Simulation summary

Within DFT-r2SCAN, Li₄GeO₄ in #63 is found to have a largest phonon frequency in the Brillouin zone of 843 cm⁻¹, a highest LO phonon frequency at Γ of 843 cm⁻¹, an average phonon wavenumber of 431 cm⁻¹, a first-moment Debye temperature of 826 K, a largest frequency gap in the phonon band structure of 53 cm⁻¹ and an energy of zero-point lattice vibrations of 80.1 meV per atom. Within DFT-r2SCAN, Ba2CuO2Cl in R-3m is found to have a largest phonon frequency in the Brillouin zone of 683 cm⁻¹, a highest LO phonon frequency at Γ of 683 cm⁻¹, an average phonon wavenumber of 203 cm⁻¹, a first-moment Debye temperature of 390 K, a largest frequency gap in the phonon band structure of 209 cm⁻¹ and an energy of zero-point lattice vibrations of 37.8 meV per atom. ScPSe₂S₂ in #2 was studied in r2SCAN+rVV10, where its largest phonon frequency in the Brillouin zone equals 599 cm⁻¹, its highest LO phonon frequency at Γ equals 599 cm⁻¹, its average phonon wavenumber equals 229 cm⁻¹, its first-moment Debye temperature equals 438 K, its largest frequency gap in the phonon band structure equals 77 cm⁻¹ and its energy of zero-point lattice vibrations equals 42.5 meV per atom. Within DFT-r2SCAN, Cu₂BS₃ in #9 is found to have a largest phonon frequency in the Brillouin zone of 673 cm⁻¹, an average phonon wavenumber of 293 cm⁻¹, a first-moment Debye temperature of 562 K, a largest frequency gap in the phonon band structure of 92 cm⁻¹, an energy of zero-point lattice vibrations of 54.5 meV per atom and a specific heat at constant volume at 298 K of 0.528 J g⁻¹ K⁻¹. AgCuF₄ in #14 was studied in DFT-r2SCAN (remark: may be too low, without LO-TO splitting), where its largest phonon frequency in the Brillouin zone equals 539 cm⁻¹. Within r2SCAN+U+rVV10, NiPNO₅ in #31 is found to have a largest phonon frequency in the Brillouin zone of 2046 cm⁻¹ and a highest LO phonon frequency at Γ of 2046 cm⁻¹. half-Heusler LiZnP was studied in DFT-r2SCAN, where its largest phonon frequency in the Brillouin zone equals 427 cm⁻¹, its highest LO phonon frequency at Γ equals 427 cm⁻¹, its average phonon wavenumber equals 256 cm⁻¹, its first-moment Debye temperature equals 492 K, its largest frequency gap in the phonon band structure equals 61 cm⁻¹ and its energy of zero-point lattice vibrations equals 47.7 meV per atom. Ti6Pd7Al16 in Fm-3m was studied in DFT-r2SCAN, where its largest phonon frequency in the Brillouin zone equals 408 cm⁻¹, its average phonon wavenumber equals 231 cm⁻¹, its first-moment Debye temperature equals 443 K, its largest frequency gap in the phonon band structure equals 0 cm⁻¹, its energy of zero-point lattice vibrations equals 42.9 meV per atom and its specific heat at constant volume at 298 K equals 0.440 J g⁻¹ K⁻¹. Within r2SCAN+rVV10, ordered GeSe₀.₇₅S₀.₂₅ in #2 is found to have a largest phonon frequency in the Brillouin zone of 296 cm⁻¹, a highest LO phonon frequency at Γ of 294 cm⁻¹, an average phonon wavenumber of 146 cm⁻¹, a first-moment Debye temperature of 280 K, a largest frequency gap in the phonon band structure of 34 cm⁻¹ and an energy of zero-point lattice vibrations of 27.1 meV per atom. YSb₃O₉ in #11 was studied in DFT-r2SCAN, where its largest phonon frequency in the Brillouin zone equals 908 cm⁻¹, its highest LO phonon frequency at Γ equals 908 cm⁻¹, its average phonon wavenumber equals 393 cm⁻¹, its first-moment Debye temperature equals 754 K, its largest frequency gap in the phonon band structure equals 12 cm⁻¹ and its energy of zero-point lattice vibrations equals 73.1 meV per atom. Within r2SCAN+rVV10, BaPdSe₂ in #63 (remark: may be too low, without LO-TO splitting) is found to have a largest phonon frequency in the Brillouin zone of 264 cm⁻¹. Within DFT-r2SCAN, PdCrSnO₆ in #102 is found to have a largest phonon frequency in the Brillouin zone of 760 cm⁻¹, an average phonon wavenumber of 401 cm⁻¹, a first-moment Debye temperature of 769 K, a largest frequency gap in the phonon band structure of 31 cm⁻¹, an energy of zero-point lattice vibrations of 74.6 meV per atom and a specific heat at constant volume at 298 K of 0.436 J g⁻¹ K⁻¹. Within r2SCAN+rVV10, MnAs2S4 in C2/m is found to have a largest phonon frequency in the Brillouin zone of 377 cm⁻¹, a highest LO phonon frequency at Γ of 377 cm⁻¹, an average phonon wavenumber of 189 cm⁻¹, a first-moment Debye temperature of 363 K, a largest frequency gap in the phonon band structure of 0 cm⁻¹ and an energy of zero-point lattice vibrations of 35.2 meV per atom. Within DFT-r2SCAN, double perovskite Sr₂DyNbO₆ is found to have a largest phonon frequency in the Brillouin zone of 784 cm⁻¹, an average phonon wavenumber of 296 cm⁻¹, a first-moment Debye temperature of 567 K, a largest frequency gap in the phonon band structure of 140 cm⁻¹, an energy of zero-point lattice vibrations of 55.0 meV per atom and a specific heat at constant volume at 298 K of 0.389 J g⁻¹ K⁻¹. MgCoO₂ in #11 was studied in r2SCAN+U, where its largest phonon frequency in the Brillouin zone equals 660 cm⁻¹, its highest LO phonon frequency at Γ equals 646 cm⁻¹, its average phonon wavenumber equals 348 cm⁻¹, its first-moment Debye temperature equals 667 K, its largest frequency gap in the phonon band structure equals 0 cm⁻¹ and its energy of zero-point lattice vibrations equals 64.7 meV per atom. Within DFT-r2SCAN, MgCd₂S₃ in #36 is found to have a largest phonon frequency in the Brillouin zone of 378 cm⁻¹, a highest LO phonon frequency at Γ of 378 cm⁻¹, an average phonon wavenumber of 198 cm⁻¹, a first-moment Debye temperature of 380 K, a largest frequency gap in the phonon band structure of 35 cm⁻¹ and an energy of zero-point lattice vibrations of 36.8 meV per atom. NaDySe2 in R-3m was studied in r2SCAN+rVV10, where its largest phonon frequency in the Brillouin zone equals 225 cm⁻¹, its highest LO phonon frequency at Γ equals 225 cm⁻¹, its average phonon wavenumber equals 132 cm⁻¹, its first-moment Debye temperature equals 254 K, its largest frequency gap in the phonon band structure equals 0 cm⁻¹ and its energy of zero-point lattice vibrations equals 24.6 meV per atom. Within DFT-r2SCAN, SrBe2N2 in I4/mcm is found to have a largest phonon frequency in the Brillouin zone of 1109 cm⁻¹, a highest LO phonon frequency at Γ of 1093 cm⁻¹, an average phonon wavenumber of 509 cm⁻¹, a first-moment Debye temperature of 977 K, a largest frequency gap in the phonon band structure of 0 cm⁻¹ and an energy of zero-point lattice vibrations of 94.7 meV per atom. Au3TaSe4 in P-43m was studied in r2SCAN+rVV10, where its largest phonon frequency in the Brillouin zone equals 238 cm⁻¹ and its highest LO phonon frequency at Γ equals 237 cm⁻¹. Within r2SCAN+U, TmCrO₄ in #98 is found to have a largest phonon frequency in the Brillouin zone of 953 cm⁻¹, an average phonon wavenumber of 375 cm⁻¹, a first-moment Debye temperature of 719 K, a largest frequency gap in the phonon band structure of 277 cm⁻¹, an energy of zero-point lattice vibrations of 69.7 meV per atom and a specific heat at constant volume at 298 K of 0.394 J g⁻¹ K⁻¹. Zr₅Sn₃P in #193 was studied in DFT-r2SCAN, where its largest phonon frequency in the Brillouin zone equals 382 cm⁻¹, its average phonon wavenumber equals 167 cm⁻¹, its first-moment Debye temperature equals 320 K, its largest frequency gap in the phonon band structure equals 38 cm⁻¹, its energy of zero-point lattice vibrations equals 31.0 meV per atom and its specific heat at constant volume at 298 K equals 0.250 J g⁻¹ K⁻¹. Bi2SiO5 in C2/c was studied in DFT-r2SCAN, where its largest phonon frequency in the Brillouin zone equals 986 cm⁻¹, its highest LO phonon frequency at Γ equals 984 cm⁻¹, its average phonon wavenumber equals 351 cm⁻¹, its first-moment Debye temperature equals 673 K, its largest frequency gap in the phonon band structure equals 294 cm⁻¹ and its energy of zero-point lattice vibrations equals 65.2 meV per atom. YScN₂ in #166 was studied in DFT-r2SCAN, where its largest phonon frequency in the Brillouin zone equals 620 cm⁻¹, its average phonon wavenumber equals 331 cm⁻¹, its first-moment Debye temperature equals 634 K, its largest frequency gap in the phonon band structure equals 0 cm⁻¹, its energy of zero-point lattice vibrations equals 61.5 meV per atom and its specific heat at constant volume at 298 K equals 0.492 J g⁻¹ K⁻¹. Within DFT-r2SCAN, Ag5PS4Cl2 in Amm2 is found to have a largest phonon frequency in the Brillouin zone of 525 cm⁻¹, a highest LO phonon frequency at Γ of 525 cm⁻¹, an average phonon wavenumber of 168 cm⁻¹, a first-moment Debye temperature of 322 K, a largest frequency gap in the phonon band structure of 95 cm⁻¹ and an energy of zero-point lattice vibrations of 31.2 meV per atom. Within r2SCAN+rVV10, Ba₂P₂S₆ in #14 is found to have a largest phonon frequency in the Brillouin zone of 623 cm⁻¹, a highest LO phonon frequency at Γ of 623 cm⁻¹, an average phonon wavenumber of 241 cm⁻¹, a first-moment Debye temperature of 463 K, a largest frequency gap in the phonon band structure of 109 cm⁻¹ and an energy of zero-point lattice vibrations of 44.9 meV per atom. Within DFT-r2SCAN, Heusler Ru₂HfSn in #225 (remark: may be too low, without LO-TO splitting) is found to have a largest phonon frequency in the Brillouin zone of 255 cm⁻¹. InGa₂MoO₆ in #15 was studied in r2SCAN+U, where its largest phonon frequency in the Brillouin zone equals 753 cm⁻¹, its highest LO phonon frequency at Γ equals 748 cm⁻¹, its average phonon wavenumber equals 370 cm⁻¹, its first-moment Debye temperature equals 711 K, its largest frequency gap in the phonon band structure equals 0 cm⁻¹ and its energy of zero-point lattice vibrations equals 68.9 meV per atom. MnAlCrO₄ spinel in #74 was studied in r2SCAN+U, where its largest phonon frequency in the Brillouin zone equals 739 cm⁻¹, its highest LO phonon frequency at Γ equals 735 cm⁻¹, its average phonon wavenumber equals 418 cm⁻¹, its first-moment Debye temperature equals 802 K, its largest frequency gap in the phonon band structure equals 0 cm⁻¹ and its energy of zero-point lattice vibrations equals 77.8 meV per atom. C2H10Li2N2O8S2 in C2/c was studied in r2SCAN+rVV10, where its largest phonon frequency in the Brillouin zone equals 3293 cm⁻¹, its highest LO phonon frequency at Γ equals 3290 cm⁻¹, its average phonon wavenumber equals 1041 cm⁻¹, its first-moment Debye temperature equals 1996 K, its largest frequency gap in the phonon band structure equals 1349 cm⁻¹ and its energy of zero-point lattice vibrations equals 193.5 meV per atom. Within DFT-r2SCAN, Mg₆Sn₂Ge in #71 is found to have a largest phonon frequency in the Brillouin zone of 312 cm⁻¹, an average phonon wavenumber of 176 cm⁻¹, a first-moment Debye temperature of 337 K, a largest frequency gap in the phonon band structure of 0 cm⁻¹, an energy of zero-point lattice vibrations of 32.6 meV per atom and a specific heat at constant volume at 298 K of 0.461 J g⁻¹ K⁻¹. Within DFT-r2SCAN, SrCdOS in #186 is found to have a largest phonon frequency in the Brillouin zone of 540 cm⁻¹, an average phonon wavenumber of 203 cm⁻¹, a first-moment Debye temperature of 390 K, a largest frequency gap in the phonon band structure of 76 cm⁻¹, an energy of zero-point lattice vibrations of 37.8 meV per atom and a specific heat at constant volume at 298 K of 0.363 J g⁻¹ K⁻¹. NaCl was studied in DFT-r2SCAN, where its largest phonon frequency in the Brillouin zone equals 262 cm⁻¹, its highest LO phonon frequency at Γ equals 262 cm⁻¹, its average phonon wavenumber equals 149 cm⁻¹, its first-moment Debye temperature equals 286 K, its largest frequency gap in the phonon band structure equals 0 cm⁻¹ and its energy of zero-point lattice vibrations equals 27.7 meV per atom. Measurements on NaCl (Fm-3m) find a zone-centre LO phonon of 264 cm⁻¹ (rock-salt, single crystal, from assignment of second-order Raman spectra) and a Debye temperature of 320 K (from elastic constants).